Compound	Symmetry	Method	Remark	Result
ordered Ba0.5Ca0.5SnO3	P4/mmm, no. 123	CHGNet 0.3.0 (machine-learned potential)	-	unit cell volume 140.9 Å³; number of atoms in the cell 10
InAlCu10	P-62m, no. 189	PBEsol	-	unit cell volume 148.0 Å³; number of formula units Z 1
L12 Rh3Zr	Pm-3m, no. 221	PBE0	-	unit cell volume 59.84 Å³; number of atoms in the cell 4
ordered Zn0.25Hg0.75Se	P-43m, no. 215	PBEsol	-	unit cell volume (8 atoms) 217.7 Å³; volume per atom 27.21 Å³
CdAu7	I4/mmm, no. 139	r2SCAN	-	unit cell volume 284.2 Å³; number of formula units Z 2
Ti7ZrN4	Amm2, no. 38	r2SCAN	-	unit cell volume 306.4 Å³; number of formula units Z 2
Al4Cu2Ru	I4/mmm, no. 139	MACE-MPA-0 (machine-learned potential)	-	unit cell volume (14 atoms) 205.9 Å³
Cd2ZnSSe2	Imm2, no. 44	PET-OMat-S (machine-learned potential)	-	unit cell volume (12 atoms) 316.2 Å³; volume per atom 26.35 Å³
CaThIr	Cmcm	r²SCAN+rVV10	-	unit cell volume (Z = 4) 352.4 Å³
MoMnSr2O6	I4/mmm, no. 139	r2SCAN	-	unit cell volume 499.2 Å³; number of formula units Z 4; volume per atom 12.48 Å³
ordered PtGe0.25Si0.75	Pmc21, no. 26	PET-OMAD-S (machine-learned potential)	-	unit cell volume 243.0 Å³; number of atoms in the cell 16
CuNiBC	Amm2, no. 38	LDA	-	unit cell volume (8 atoms) 64.89 Å³
Pb5Si10C	P3m1, no. 156	PBEsol	-	unit cell volume (Z = 1) 381.1 Å³; volume per atom 23.82 Å³
ZnFe5O8	F-43m, no. 216	MACE-MPA-0 (machine-learned potential)	not the ground state	unit cell volume (56 atoms) 645.6 Å³; volume per atom 11.53 Å³
B7P4Sb3	R3m, no. 160	PBEsol	-	unit cell volume (hexagonal axes, Z = 3) 594.8 Å³
AlRhMo	I4mm, no. 107	r2SCAN	-	unit cell volume (6 atoms) 85.17 Å³
Ca4ZnCdAs4	Cm	PBEsol	-	unit cell volume 476.6 Å³; number of formula units Z 2
Zn4Ni2Y	I4/mmm, no. 139	r2SCAN	-	unit cell volume (Z = 2) 202.6 Å³; volume per atom 14.47 Å³
In2RhNi	P4/mmm, no. 123	r2SCAN	-	unit cell volume (Z = 1) 63.68 Å³
Cs2PaF7	P63mc	r2SCAN	-	unit cell volume (Z = 2) 418.4 Å³
PbTe	P63/mmc	GFN1-xTB (tight binding)	-	unit cell volume (4 atoms) 120.5 Å³
TiLu3N4	Pm-3m, no. 221	PBEsol	-	unit cell volume (8 atoms) 96.60 Å³; volume per atom 12.07 Å³
Sn2La	Cmmm, no. 65	r²SCAN+rVV10	-	unit cell volume (Z = 4) 349.8 Å³
Ru2YSi2	Fmmm, no. 69	HISS	-	unit cell volume (Z = 4) 325.0 Å³